Computed values

## Cd3ZnSe4 [I-42m]
sX-LDA results
volume of the conventional unit cell: 422.9 Å³
number of atoms in the cell: 16

## RuAg3Co2 [P3m1]
PBEsol results
volume of the unit cell (Z = 1): 84.21 Å³
volume per atom: 14.04 Å³

## tetragonal ScLa2P2 [P4/nmm]
r2SCAN results
cell volume V: 259.0 Å³
number of atoms in the cell: 10

## triclinic C14H14N4O6 [P-1]
rVV10 results
unit cell volume (38 atoms): 334.6 Å³

## ferroelectric TaLiO3 [R3c]
r2SCAN results
unit cell volume (hexagonal axes, Z = 6): 315.3 Å³

## trigonal Sn3STe2 [P-3m1]
WC results
unit cell volume (Z = 1): 173.9 Å³

## L10 PtFe [P4/mmm]
EAM (force field) results
remark: not the ground state
unit-cell volume: 25.69 Å³
number of formula units Z: 1

## orthorhombic ordered W0.5Mo0.5Si2 [Cmme]
PET-OMat-S (machine-learned potential) results
cell volume (24 atoms): 327.0 Å³

## tetragonal RhMo2Ti2 [I4/mmm]
r2SCAN results
cell volume: 152.7 Å³
number of atoms in the cell: 10

## orthorhombic YOI [Imm2]
r2SCAN+rVV10 results
unit-cell volume (42 atoms): 1053 Å³

## zinc-blende Si0.5Ge0.5 [F-43m]
PBE results
cell volume: 179.0 Å³
number of atoms in the cell: 8

## trigonal Cr3W2ZrN6 [P312]
PBEsol results
volume of the unit cell (12 atoms): 112.3 Å³

## orthorhombic InCr2VB4 [Pmmm]
r2SCAN results
unit cell volume: 76.72 Å³
number of formula units Z: 1
volume per atom: 9.589 Å³

## trigonal CeNaCsBr6 [P-31c]
r2SCAN+rVV10 results
unit cell volume (Z = 2): 736.7 Å³

## tetragonal In3MnTi4 [P4/mmm]
r2SCAN results
unit cell volume (8 atoms): 148.4 Å³

## monoclinic Pt7PdGe2 [Cm]
r2SCAN results
unit cell volume: 321.2 Å³
number of formula units Z: 2

## trigonal Sn2BF4Cl3 [P31m]
r2SCAN+rVV10 results
cell volume V (10 atoms): 186.4 Å³

## orthorhombic InGaAsBi [Pmm2]
WC results
cell volume V: 121.8 Å³
number of formula units Z: 1

## cubic Be2RuV [Fm-3m]
r2SCAN results
unit cell volume: 170.4 Å³
number of atoms in the cell: 16

## orthorhombic Ga2Zn2VZrHf2 [C222]
HISS results
cell volume V (16 atoms): 272.5 Å³
volume per atom: 17.03 Å³

## rhombohedral SnTi3O8 [R-3]
PBE results
unit cell volume (hexagonal axes, Z = 3): 369.5 Å³

## BaEuCu2Sb2 [P-3m1]
r2SCAN+rVV10 results
unit cell volume: 158.0 Å³
number of atoms in the cell: 6

## orthorhombic Sn2MoTi3 [Cmmm]
r2SCAN results
unit-cell volume (Z = 2): 213.0 Å³

## tetragonal RuCs2F2Br4 [I4/mmm]
PBEsol results
unit cell volume (18 atoms): 565.4 Å³
volume per atom: 31.41 Å³